ordered W0.5Mo0.5S0.5Se1.5 [P21/m, No. 11], free-standing 2D crystal, 2 layers
functional: r2SCAN+D3(BJ)
average distance from each atom to its closest neighbor: 2.464 Å
thickness t measured between outermost atomic centres: 9.779 Å
mean layer spacing: 6.438 Å

BNi2(001) surface [Pnma, No. 62], 12.5 Å film
functional: r2SCAN
average distance from each atom to its closest neighbor: 2.044 Å
film thickness t from the outermost nuclear positions: 11.18 Å
smallest interatomic separation: 1.988 Å

CdKLiSe2 [I-4m2, No. 119], on the lattice of KLiMgSe2
functional: r2SCAN
average distance from each atom to its closest neighbor: 2.827 Å
average nearest-neighbor distance at the 4-coordinate Cd site: 2.646 Å

Fe2Si [P-3m1], +1.5% shear strain between [0001] and [11-20]
functional: PBEsol
average distance from each atom to its closest neighbor: 2.353 Å
shortest bond length from Si to its first coordination sphere: 2.336 Å
distance from Si to its farthest first-shell neighbor: 2.413 Å

Ag2SrZn3 [P6/mmm, No. 191], on the lattice of SrAu3Ag2
functional: r2SCAN
average distance from each atom to its closest neighbor: 2.897 Å
average nearest-neighbor distance at the 8-coordinate Zn site: 2.829 Å

Al5As2Bi3 [R3m], on the lattice of Al5As2Sb3
functional: r2SCAN
average distance from each atom to its closest neighbor: 2.546 Å
average nearest-neighbor distance at the 4-coordinate Bi site: 2.651 Å

Al2MnV(110) surface [F-43m, No. 216], 4.1 Å film
functional: r2SCAN
remark: doubtful
average distance from each atom to its closest neighbor: 2.595 Å
film thickness t from the outermost nuclear positions: 3.099 Å
smallest interatomic separation: 2.554 Å

Al3CoCu2(11-20) surface [P3m1, No. 156], 5.4 Å film
functional: r2SCAN
average distance from each atom to its closest neighbor: 2.420 Å
film thickness t from the outermost nuclear positions: 4.290 Å
smallest interatomic separation: 2.379 Å

Ca2GeP2(100) surface [Cmc21, No. 36], 3.8 Å film
functional: r2SCAN
average distance from each atom to its closest neighbor: 2.575 Å
film thickness t from the outermost nuclear positions: 4.173 Å
smallest interatomic separation: 2.435 Å

Zn3SSe2 [Cc], (010) surface, 5.9 Å film
functional: HSE06
average distance from each atom to its closest neighbor: 2.331 Å
film thickness t from the outermost nuclear positions: 4.370 Å
smallest interatomic separation: 2.274 Å

Cu3Sn, (111) slab, about 9 Å thick, with Pt for the outermost Sn
functional: PBEsol
average distance from each atom to its closest neighbor: 2.569 Å
thickness t measured between outermost atomic centres: 6.331 Å
distance from a substituent to the closest unsubstituted atom of the slab: 2.565 Å

CuInLaPd [R3m, No. 160], on the lattice of LaPtPdIn
functional: r2SCAN
average distance from each atom to its closest neighbor: 2.781 Å
average nearest-neighbor distance at the 10-coordinate Cu site: 2.958 Å